trigonal Zn₂SnF₆ [#162], electron carriers by HSE06 + spin-orbit coupling → highest power factor over relaxation time (with a coefficient of at least 100 microvolt per K, 600 K) 8.5 ×10¹⁰ W/(m K² s), highest power factor over relaxation time (with a coefficient of at least 100 microvolt per K, 900 K) 19 ×10¹⁰ W/(m K² s)
rhombohedral InTe [#160], 300 K by r2SCAN+rVV10 → median free path (heat carriers) 94 nm, median speed (heat carriers) 1.4 km/s, median lifetime (heat carriers) 58 ps
cubic LiNbPtZn [#216] by LC-ωPBE → lowest optical phonon at the zone centre (negative if imaginary) 203.3 cm⁻¹
tetragonal Zr₅Cu₃ [#123] by EAM (force field) → elastic constant C44 63.40 GPa, Poisson's ratio (Hill average) 0.279, longitudinal speed of sound in a polycrystal 4.819 km/s, transverse speed of sound in a polycrystal 2.668 km/s, elastic Debye temperature 331.4 K
rhombohedral NbMoS₄ [#160], superlattice, 2/2 stacking by HISS → computed band gap 0.00 eV
monoclinic La₈Bi₃As₃ [#5] by r2SCAN+rVV10 → nearest neighbours (La–As) 2.99 Å, nearest neighbours (La–Bi) 3.23 Å
triclinic C₁₀H₁₆Cl₄CuN₂ [#1] by HSE06 hybrid DFT → sizes of the largest moments within atomic spheres (Cu) 0.66 μB
KNaS [P63/mmc] by r2SCAN meta-GGA → mean electron effective mass 0.31 m_e
Y2ZrIn [P4/mmm] by r2SCAN meta-GGA → field gradient Vzz (Y) -2.38 ×10²¹ V/m², field gradient's asymmetry (Y) 0.02, field gradient Vzz (Zr) -4.75 ×10²¹ V/m², field gradient's asymmetry (Zr) 0.00, quadrupole coupling size (Zr) 20.2 MHz, highest NQR line (Zr) 6.06 MHz
tetragonal Ca₂MgCu₄Si₃ [#115], substitutional Bi impurity at the Si site (Bi_Si) (4-fold site), 1 out of 12 by r2SCAN-L → density of states within about 0.4 eV of the Fermi level 0.395 states/eV per atom
Sc2GaS4 [R-3m] by r2SCAN meta-GGA → net magnetic moment 0.00 μB/atom
rhombohedral HgGaSbTe [#160], mobile holes (h⁺) by r2SCAN + spin-orbit coupling (remark: The undoped crystal's own electrons and holes change the coefficient by 10 μV/K or more up to 10¹⁸ per cm³ at 300 K, up to 10¹⁹ at 600 K and up to 10²⁰ at 900 K, and the second set's often at heavier doping and lower temperature too. Those values, of which some even have their sign reversed, hang on the gap, and on giving electrons and holes the same relaxation time. r2SCAN can close a real gap. HSE06 gives these bands a gap of 0.01 eV) → highest power factor over relaxation time (300 K) 3.3 ×10¹⁰ W/(m K² s), highest power factor over relaxation time (600 K) 12 ×10¹⁰ W/(m K² s), highest power factor over relaxation time (900 K) 23 ×10¹⁰ W/(m K² s)
H-LaBO₃ [#11], substitutional Be impurity at the B site (Be_B), defect formation energy minimized over growth conditions by r2SCAN with HSE06 band edges → formation energy with Fermi level in mid gap -0.25 eV
cubic Rb₂NaNF₆ [#225], in the Cs₂NaNF₆ lattice by HSE06 hybrid DFT → computed band gap 4.19 eV
cubic Li₄MoBr₆F [#216] by r2SCAN+U+rVV10 → field gradient Vzz (Li) -0.099 ×10²¹ V/m², field gradient's asymmetry (Li) 0.00, quadrupole coupling size (Li) 0.096 MHz, highest NQR line (Li) 0.048 MHz, field gradient Vzz (Mo) 0.00 ×10²¹ V/m², field gradient Vzz (Br) 22.4 ×10²¹ V/m²
trigonal Cs₃Ag₂ScCl₈ [#164] by HSE06 hybrid DFT → computed least direct gap 4.64 eV, computed band gap with spin-orbit coupling 4.59 eV